Task: estimate the DFT-LDA result for GeSbSe3 (space group R-3).
Answer: cell volume (hexagonal axes, Z = 6) 756.0 Å³

Task: estimate the PET-OMat-S (machine-learned potential) result for Ga2InP2Sb (space group Imm2, No. 44).
Answer: cell volume (Z = 2) 304.4 Å³

Task: estimate the PET-OMAD-S (machine-learned potential) result for GeSiW (space group Fdd2, No. 43).
Answer: cell volume (24 atoms) 339.4 Å³

Task: estimate the r2SCAN+rVV10 result for Ge4K2Ni4Sr (space group I4/mmm, No. 139).
Answer: cell volume (22 atoms) 454.5 Å³

Task: estimate the r²SCAN result for Co3Ti2Zr (space group P4/mmm, No. 123).
Answer: cell volume 86.04 Å³ and number of formula units Z 1

Q: What does r²SCAN give for BaSbTe4Zn (space group P2_1/c, No. 14)?
A: The cell volume (28 atoms) is 996.5 Å³.

Task: estimate the r²SCAN result for N2ZnZr (space group Pna2_1, No. 33).
Answer: cell volume 216.8 Å³, number of formula units Z 4 and volume per atom 13.55 Å³

Task: estimate the r2SCAN+U result for O3ScV (space group Ibca, No. 73).
Answer: cell volume (80 atoms) 890.4 Å³ and volume per atom 11.13 Å³